{"compound": "TiMg6O8", "space_group": "Fm-3m", "system": "conduction-band electrons", "method": "HSE06+SOC", "thermopower S with 1e+18 carriers/cm³ at 300 K [uV/K]": -792, "thermopower S with 1e+19 carriers/cm³ at 300 K [uV/K]": -594, "thermopower S with 1e+20 carriers/cm³ at 300 K [uV/K]": -395, "thermopower S with 1e+21 carriers/cm³ at 300 K [uV/K]": -199}
{"compound": "La2BaO4", "space_group": "Cmcm", "system": "conduction-band electrons", "method": "r²SCAN+SOC", "thermopower S with 1e+18 carriers/cm³ at 300 K [uV/K]": -460, "thermopower S with 1e+19 carriers/cm³ at 300 K [uV/K]": -265, "thermopower S with 1e+20 carriers/cm³ at 300 K [uV/K]": -102, "thermopower S with 1e+21 carriers/cm³ at 300 K [uV/K]": -26}
{"compound": "ZrCa2O4", "space_group": "Pbam", "system": "hole transport", "method": "r²SCAN+SOC", "thermopower S with 1e+18 carriers/cm³ at 300 K [uV/K]": 714, "thermopower S with 1e+19 carriers/cm³ at 300 K [uV/K]": 516, "thermopower S with 1e+20 carriers/cm³ at 300 K [uV/K]": 320, "thermopower S with 1e+21 carriers/cm³ at 300 K [uV/K]": 137}
{"compound": "Ba2SrCa3Te6", "space_group": "C2/m", "system": "electrons", "method": "r²SCAN+SOC", "thermopower S with 1e+18 carriers/cm³ at 300 K [uV/K]": -486, "thermopower S with 1e+19 carriers/cm³ at 300 K [uV/K]": -291, "thermopower S with 1e+20 carriers/cm³ at 300 K [uV/K]": -120, "thermopower S with 1e+21 carriers/cm³ at 300 K [uV/K]": -26}
{"compound": "AlPO4", "space_group": "P6_222", "system": "conduction-band electrons", "method": "r²SCAN+SOC", "thermopower S with 1e+18 carriers/cm³ at 300 K [uV/K]": -413, "thermopower S with 1e+19 carriers/cm³ at 300 K [uV/K]": -220, "thermopower S with 1e+20 carriers/cm³ at 300 K [uV/K]": -72}
{"compound": "Rb2Si4O9", "space_group": "P6_3/m", "system": "hole transport", "method": "r²SCAN+SOC", "thermopower S with 1e+18 carriers/cm³ at 300 K [uV/K]": 701, "thermopower S with 1e+19 carriers/cm³ at 300 K [uV/K]": 503, "thermopower S with 1e+20 carriers/cm³ at 300 K [uV/K]": 306, "thermopower S with 1e+21 carriers/cm³ at 300 K [uV/K]": 125}
{"compound": "PbS3", "space_group": "P2_1/m", "system": "conduction-band electrons", "method": "HSE06+SOC", "thermopower S with 1e+18 carriers/cm³ at 300 K [uV/K]": -394, "thermopower S with 1e+19 carriers/cm³ at 300 K [uV/K]": -207, "thermopower S with 1e+20 carriers/cm³ at 300 K [uV/K]": -80, "thermopower S with 1e+21 carriers/cm³ at 300 K [uV/K]": -17}
{"compound": "Hf2CaSrO6", "space_group": "Imm2", "system": "conduction-band electrons", "method": "r²SCAN+SOC", "thermopower S with 1e+18 carriers/cm³ at 300 K [uV/K]": -463, "thermopower S with 1e+19 carriers/cm³ at 300 K [uV/K]": -268, "thermopower S with 1e+20 carriers/cm³ at 300 K [uV/K]": -103, "thermopower S with 1e+21 carriers/cm³ at 300 K [uV/K]": -35}
{"compound": "Ag3AsSe4", "space_group": "I-42m", "system": "conduction-band electrons", "method": "r²SCAN+SOC", "remark": "The undoped crystal's own electrons and holes change the coefficient by 10 μV/K or more up to 10¹⁸ per cm³ at 300 K, up to 10¹⁹ at 600 K and up to 10²⁰ at 900 K, and the second set's often at heavier doping and lower temperature too. Those values hang on the gap, and on giving electrons and holes the same relaxation time. r2SCAN usually makes a gap too narrow. HSE06 gives these bands a gap of 0.56 eV", "thermopower S with 1e+18 carriers/cm³ at 300 K [uV/K]": -79, "thermopower S with 1e+19 carriers/cm³ at 300 K [uV/K]": -58, "thermopower S with 1e+20 carriers/cm³ at 300 K [uV/K]": -68}
{"compound": "byströmite (MgSb2O6)", "system": "hole transport", "method": "r²SCAN+SOC", "thermopower S with 1e+18 carriers/cm³ at 300 K [uV/K]": 550, "thermopower S with 1e+19 carriers/cm³ at 300 K [uV/K]": 353, "thermopower S with 1e+20 carriers/cm³ at 300 K [uV/K]": 170}
{"compound": "TiZr3Pb4O12", "space_group": "Pm", "system": "hole transport", "method": "r²SCAN+SOC", "thermopower S with 1e+18 carriers/cm³ at 300 K [uV/K]": 544, "thermopower S with 1e+19 carriers/cm³ at 300 K [uV/K]": 346, "thermopower S with 1e+20 carriers/cm³ at 300 K [uV/K]": 162, "thermopower S with 1e+21 carriers/cm³ at 300 K [uV/K]": 53}
{"compound": "C4H8BNaO4", "space_group": "C2/c", "system": "holes", "method": "r²SCAN+SOC", "thermopower S with 1e+18 carriers/cm³ at 300 K [uV/K]": 677, "thermopower S with 1e+19 carriers/cm³ at 300 K [uV/K]": 479, "thermopower S with 1e+20 carriers/cm³ at 300 K [uV/K]": 283, "thermopower S with 1e+21 carriers/cm³ at 300 K [uV/K]": 99}